According to r2SCAN+U, Na2TiCl4 (Pbam) has an rms displacement of Cl along the a axis at 298 K of 0.129 Å, a √⟨u_b²⟩ of Cl at 298 K of 0.138 Å and a root-mean-square displacement of chlorine along the c axis at 298 K of 0.128 Å. At the r2SCAN level, InNbTe2O8 (Pca21) shows an rms displacement of In along the a axis at 298 K of 0.076 Å, a √⟨u_b²⟩ of In at 298 K of 0.094 Å, a root-mean-square displacement of indium along the c axis at 298 K of 0.088 Å, an rms displacement of Nb along the a axis at 298 K of 0.064 Å, a √⟨u_b²⟩ of Nb at 298 K of 0.075 Å and a root-mean-square displacement of niobium along the c axis at 298 K of 0.064 Å. According to r2SCAN, β-K2SO4-type Cs2SeO4 (Pnma) has an rms displacement of O along the a axis at 298 K of 0.176 Å, a √⟨u_b²⟩ of O at 298 K of 0.180 Å and a root-mean-square displacement of oxygen along the c axis at 298 K of 0.177 Å. At the r2SCAN level, Nb3SiC (Cmcm) shows an rms displacement of C along the a axis at 298 K of 0.064 Å, a √⟨u_b²⟩ of C at 298 K of 0.063 Å and a root-mean-square displacement of carbon along the c axis at 298 K of 0.062 Å. At the r2SCAN level, Zn2CuF8 (C2/m) shows an rms displacement of F along the a axis at 298 K of 0.117 Å, a √⟨u_b²⟩ of F at 298 K of 0.113 Å and a root-mean-square displacement of fluorine along the c axis at 298 K of 0.122 Å. At the r2SCAN level, SrGe2P2 (P42mc) shows a root-mean-square displacement of strontium along the c axis at 298 K of 0.121 Å, a u_rms,⊥c(Sr, 298 K) of 0.126 Å, a root-mean-square displacement of germanium along the c axis at 298 K of 0.090 Å, a u_rms,⊥c(Ge, 298 K) of 0.089 Å, a root-mean-square displacement of phosphorus along the c axis at 298 K of 0.110 Å and a u_rms,⊥c(P, 298 K) of 0.096 Å. At the r2SCAN level, WMgO4 (Pbcn) shows an rms displacement of O along the a axis at 298 K of 0.081 Å, a √⟨u_b²⟩ of O at 298 K of 0.079 Å and a root-mean-square displacement of oxygen along the c axis at 298 K of 0.073 Å. According to r2SCAN+U, MgCo2(PO4)2 (P21/c) has an rms displacement of P along the a axis at 298 K of 0.067 Å, a √⟨u_b²⟩ of P at 298 K of 0.070 Å, a root-mean-square displacement of phosphorus along the c axis at 298 K of 0.075 Å, an rms displacement of O along the a axis at 298 K of 0.094 Å, a √⟨u_b²⟩ of O at 298 K of 0.087 Å and a root-mean-square displacement of oxygen along the c axis at 298 K of 0.096 Å. According to r2SCAN, Y2SiO5 (Pnma) has an rms displacement of Y along the a axis at 298 K of 0.067 Å, a √⟨u_b²⟩ of Y at 298 K of 0.057 Å, a root-mean-square displacement of yttrium along the c axis at 298 K of 0.068 Å, an rms displacement of Si along the a axis at 298 K of 0.056 Å, a √⟨u_b²⟩ of Si at 298 K of 0.112 Å and a root-mean-square displacement of silicon along the c axis at 298 K of 0.056 Å. At the r2SCAN+rVV10 level, Bi6MnSe10 (R-3m) shows a root-mean-square displacement of bismuth along the c axis at 298 K of 0.135 Å, a u_rms,⊥c(Bi, 298 K) of 0.103 Å, a root-mean-square displacement of manganese along the c axis at 298 K of 0.129 Å, a u_rms,⊥c(Mn, 298 K) of 0.112 Å, a root-mean-square displacement of selenium along the c axis at 298 K of 0.119 Å and a u_rms,⊥c(Se, 298 K) of 0.100 Å. At the r2SCAN level, Sr3SiP4 (Pnma) shows an rms displacement of Sr along the a axis at 298 K of 0.102 Å, a √⟨u_b²⟩ of Sr at 298 K of 0.094 Å, a root-mean-square displacement of strontium along the c axis at 298 K of 0.109 Å, an rms displacement of Si along the a axis at 298 K of 0.086 Å, a √⟨u_b²⟩ of Si at 298 K of 0.090 Å and a root-mean-square displacement of silicon along the c axis at 298 K of 0.087 Å. According to r2SCAN, Cu3AsSeS3 (Cm) has an rms displacement of Cu along the a axis at 298 K of 0.120 Å, a √⟨u_b²⟩ of Cu at 298 K of 0.125 Å, a root-mean-square displacement of copper along the c axis at 298 K of 0.122 Å, an rms displacement of As along the a axis at 298 K of 0.086 Å, a √⟨u_b²⟩ of As at 298 K of 0.089 Å and a root-mean-square displacement of arsenic along the c axis at 298 K of 0.087 Å. According to r2SCAN, Zn2GaTaN4 (Pmn21) has an rms displacement of Ta along the a axis at 298 K of 0.053 Å, a √⟨u_b²⟩ of Ta at 298 K of 0.056 Å, a root-mean-square displacement of tantalum along the c axis at 298 K of 0.061 Å, an rms displacement of N along the a axis at 298 K of 0.070 Å, a √⟨u_b²⟩ of N at 298 K of 0.070 Å and a root-mean-square displacement of nitrogen along the c axis at 298 K of 0.072 Å. At the r2SCAN+rVV10 level, NbCuK2S4 (Fddd) shows an rms displacement of K along the a axis at 298 K of 0.175 Å, a √⟨u_b²⟩ of K at 298 K of 0.163 Å, a root-mean-square displacement of potassium along the c axis at 298 K of 0.162 Å, an rms displacement of Cu along the a axis at 298 K of 0.100 Å, a √⟨u_b²⟩ of Cu at 298 K of 0.156 Å and a root-mean-square displacement of copper along the c axis at 298 K of 0.171 Å. At the r2SCAN level, Ag2W2O7 (P-1) shows an rms displacement of Ag along the a axis at 298 K of 0.149 Å, a √⟨u_b²⟩ of Ag at 298 K of 0.125 Å, a root-mean-square displacement of silver along the c axis at 298 K of 0.097 Å, an rms displacement of W along the a axis at 298 K of 0.072 Å, a √⟨u_b²⟩ of W at 298 K of 0.098 Å and a root-mean-square displacement of tungsten along the c axis at 298 K of 0.081 Å. According to r2SCAN+rVV10, PdO2 (P63mc) has a root-mean-square displacement of palladium along the c axis at 298 K of 0.092 Å, a u_rms,⊥c(Pd, 298 K) of 0.050 Å, a root-mean-square displacement of oxygen along the c axis at 298 K of 0.097 Å and a u_rms,⊥c(O, 298 K) of 0.069 Å. At the r2SCAN+rVV10 level, In2Mg2SeS4 (P-3m1) shows a root-mean-square displacement of sulfur along the c axis at 298 K of 0.114 Å and a u_rms,⊥c(S, 298 K) of 0.110 Å. At the r2SCAN level, Na2Cr2TiS6 (C2/m) shows an rms displacement of Ti along the a axis at 298 K of 0.111 Å, a √⟨u_b²⟩ of Ti at 298 K of 0.110 Å, a root-mean-square displacement of titanium along the c axis at 298 K of 0.108 Å, an rms displacement of S along the a axis at 298 K of 0.087 Å, a √⟨u_b²⟩ of S at 298 K of 0.088 Å and a root-mean-square displacement of sulfur along the c axis at 298 K of 0.097 Å. According to r2SCAN+rVV10, UY2Sr3P6 (C2/m) has an rms displacement of U along the a axis at 298 K of 0.065 Å, a √⟨u_b²⟩ of U at 298 K of 0.065 Å, a root-mean-square displacement of uranium along the c axis at 298 K of 0.067 Å, an rms displacement of P along the a axis at 298 K of 0.083 Å, a √⟨u_b²⟩ of P at 298 K of 0.083 Å and a root-mean-square displacement of phosphorus along the c axis at 298 K of 0.082 Å. According to r2SCAN, Y3NdS6 (P21/m) has an rms displacement of Nd along the a axis at 298 K of 0.083 Å, a √⟨u_b²⟩ of Nd at 298 K of 0.078 Å, a root-mean-square displacement of neodymium along the c axis at 298 K of 0.086 Å, an rms displacement of Y along the a axis at 298 K of 0.090 Å, a √⟨u_b²⟩ of Y at 298 K of 0.083 Å and a root-mean-square displacement of yttrium along the c axis at 298 K of 0.085 Å. According to r2SCAN, CdSiAsP (Cc) has an rms displacement of As along the a axis at 298 K of 0.088 Å, a √⟨u_b²⟩ of As at 298 K of 0.089 Å, a root-mean-square displacement of arsenic along the c axis at 298 K of 0.101 Å, an rms displacement of P along the a axis at 298 K of 0.088 Å, a √⟨u_b²⟩ of P at 298 K of 0.089 Å and a root-mean-square displacement of phosphorus along the c axis at 298 K of 0.086 Å. At the r2SCAN+rVV10 level, Bi2AcK3S6 (C2/m) shows an rms displacement of K along the a axis at 298 K of 0.135 Å, a √⟨u_b²⟩ of K at 298 K of 0.135 Å, a root-mean-square displacement of potassium along the c axis at 298 K of 0.122 Å, an rms displacement of Bi along the a axis at 298 K of 0.109 Å, a √⟨u_b²⟩ of Bi at 298 K of 0.107 Å and a root-mean-square displacement of bismuth along the c axis at 298 K of 0.117 Å. At the r2SCAN level, Nd2MoO10Se2 (P-1) shows an rms displacement of Nd along the a axis at 298 K of 0.076 Å, a √⟨u_b²⟩ of Nd at 298 K of 0.072 Å, a root-mean-square displacement of neodymium along the c axis at 298 K of 0.076 Å, an rms displacement of Mo along the a axis at 298 K of 0.077 Å, a √⟨u_b²⟩ of Mo at 298 K of 0.075 Å and a root-mean-square displacement of molybdenum along the c axis at 298 K of 0.091 Å. According to r2SCAN, TlZn(SO4)Cl (P21/c) has an rms displacement of Tl along the a axis at 298 K of 0.174 Å, a √⟨u_b²⟩ of Tl at 298 K of 0.209 Å, a root-mean-square displacement of thallium along the c axis at 298 K of 0.193 Å, an rms displacement of Zn along the a axis at 298 K of 0.145 Å, a √⟨u_b²⟩ of Zn at 298 K of 0.122 Å and a root-mean-square displacement of zinc along the c axis at 298 K of 0.139 Å. At the r2SCAN level, Ac2O3 (P-3m1) shows a root-mean-square displacement of actinium along the c axis at 298 K of 0.076 Å, a u_rms,⊥c(Ac, 298 K) of 0.077 Å, a root-mean-square displacement of oxygen along the c axis at 298 K of 0.106 Å and a u_rms,⊥c(O, 298 K) of 0.101 Å. At the r2SCAN+rVV10 level, ZnB2C8N8 (P-3m1) shows a root-mean-square displacement of nitrogen along the c axis at 298 K of 0.170 Å and a u_rms,⊥c(N, 298 K) of 0.187 Å. According to r2SCAN+rVV10, NaH2AsO4·H2O (P21/m) has an rms displacement of Na along the a axis at 298 K of 0.150 Å, a √⟨u_b²⟩ of Na at 298 K of 0.142 Å, a root-mean-square displacement of sodium along the c axis at 298 K of 0.130 Å, an rms displacement of H along the a axis at 298 K of 0.177 Å, a √⟨u_b²⟩ of H at 298 K of 0.178 Å and a root-mean-square displacement of hydrogen along the c axis at 298 K of 0.168 Å. According to r2SCAN+rVV10, BaB2Se4 (Cc) has an rms displacement of Se along the a axis at 298 K of 0.122 Å, a √⟨u_b²⟩ of Se at 298 K of 0.130 Å and a root-mean-square displacement of selenium along the c axis at 298 K of 0.111 Å. According to r2SCAN+rVV10, Ba2Ag2NpS5 (C2/m) has an rms displacement of Np along the a axis at 298 K of 0.086 Å, a √⟨u_b²⟩ of Np at 298 K of 0.075 Å, a root-mean-square displacement of neptunium along the c axis at 298 K of 0.089 Å, an rms displacement of S along the a axis at 298 K of 0.103 Å, a √⟨u_b²⟩ of S at 298 K of 0.099 Å and a root-mean-square displacement of sulfur along the c axis at 298 K of 0.107 Å. According to r2SCAN, In6Ba11O3 (I4/mcm) has a root-mean-square displacement of barium along the c axis at 298 K of 0.137 Å, a u_rms,⊥c(Ba, 298 K) of 0.136 Å, a root-mean-square displacement of indium along the c axis at 298 K of 0.143 Å, a u_rms,⊥c(In, 298 K) of 0.125 Å, a root-mean-square displacement of oxygen along the c axis at 298 K of 0.139 Å and a u_rms,⊥c(O, 298 K) of 0.120 Å. At the r2SCAN+rVV10 level, HgCs2O2 (I4/mmm) shows a root-mean-square displacement of cesium along the c axis at 298 K of 0.153 Å, a u_rms,⊥c(Cs, 298 K) of 0.148 Å, a root-mean-square displacement of mercury along the c axis at 298 K of 0.145 Å, a u_rms,⊥c(Hg, 298 K) of 0.146 Å, a root-mean-square displacement of oxygen along the c axis at 298 K of 0.150 Å and a u_rms,⊥c(O, 298 K) of 0.176 Å. According to r2SCAN, Mo2BaTeO9 (P21) has an rms displacement of Ba along the a axis at 298 K of 0.144 Å, a √⟨u_b²⟩ of Ba at 298 K of 0.108 Å, a root-mean-square displacement of barium along the c axis at 298 K of 0.098 Å, an rms displacement of Mo along the a axis at 298 K of 0.090 Å, a √⟨u_b²⟩ of Mo at 298 K of 0.085 Å and a root-mean-square displacement of molybdenum along the c axis at 298 K of 0.076 Å.